Calculated properties

Rb2NaAu3Bi2 (P2/m) by r2SCAN+rVV10 -> total magnetic moment 0.00 μB/formula unit
triclinic Ba<sub>18</sub>Y<sub>11</sub>RhMo<sub>6</sub>O<sub>54</sub> (P-1) by r2SCAN meta-GGA -> total magnetic moment 0.00 μB/formula unit
double perovskite La<sub>2</sub>FeCoO<sub>6</sub> (R-3) by r2SCAN meta-GGA -> total magnetic moment 5.0 μB/formula unit
tetragonal cesium monoantimonide (P4<sub>1</sub>) by HSEsol -> total magnetic moment 0.00 μB/formula unit
monoclinic AgCuF<sub>5</sub> (C2/m) by r2SCAN+U+rVV10 -> total magnetic moment 1.00 μB/formula unit
NbC8 (P6/mmm) by r2SCAN meta-GGA -> total magnetic moment 1.86 μB/formula unit
monoclinic Cd<sub>2</sub>Be<sub>3</sub>Se<sub>4</sub>S (P2<sub>1</sub>) by r2SCAN+rVV10 -> total magnetic moment 0.00 μB/formula unit
triclinic LiMnO(PO<sub>4</sub>) (P-1) by r2SCAN+U -> total magnetic moment 0.00 μB/formula unit
monoclinic Sr<sub>6</sub>Hf<sub>4</sub>Ti<sub>5</sub>O<sub>24</sub> (Cm) by r2SCAN meta-GGA -> total magnetic moment 0.00 μB/formula unit
tetragonal SrAg<sub>2</sub>SiS<sub>4</sub> (I-42m) by r2SCAN+rVV10 -> total magnetic moment 0.00 μB/formula unit
monoclinic SrRuPb<sub>2</sub>O<sub>6</sub> (P2<sub>1</sub>/c) by HSE06 hybrid DFT (remark: another spin order may be lower) -> total magnetic moment 2.0 μB/formula unit
orthorhombic K<sub>5</sub>NaHg<sub>3</sub>PbSn<sub>2</sub> (Amm2) by r2SCAN+rVV10 -> total magnetic moment 0.00 μB/formula unit
orthorhombic Re<sub>6</sub>Fe<sub>6</sub>Al<sub>3</sub>Ga (Fmm2) by DFT (PBEsol) (remark: another spin order may be lower) -> total magnetic moment 9.86 μB/formula unit
tetragonal MnPtNi<sub>2</sub> (P4/mmm) by DFT (PBEsol) -> total magnetic moment 4.57 μB/formula unit
Th3Te (Pbcm) by r2SCAN meta-GGA -> total magnetic moment 0.00 μB/formula unit
rhombohedral NiMn(PO<sub>4</sub>)<sub>2</sub> (R3) by r2SCAN+U -> total magnetic moment 1.67 μB/formula unit